First-principles data

formula; space group; method; net magnetic moment μ [Bohr magnetons per atom]
Bi3YSe3S3; C2/m; r2SCAN+rVV10; 0.0
NbMo4B2As; I4/mcm; r2SCAN+rVV10; 0.0
SnTiO3; Pnma; GGA-PBE; 0.0
BiI3O9; R-3; r2SCAN+rVV10; 0.0
TiSrAs2O6; R-3; r²SCAN; 0.0
CaCs4F6; R-3; r²SCAN; 0.0
CsAu3Te2; P-3m1; r²SCAN; 0.0
RbRh2P2; P4/nmm; r2SCAN+rVV10; 0.0
Ra2BiO4; Cmmm; r²SCAN; 0.0
orthorhombic LaScO3; Pnma; HSE; 0.0
TcWK2O6; P4/mmm; HSE; 0.0
Co7U4Si6; Im-3m; r²SCAN; 0.6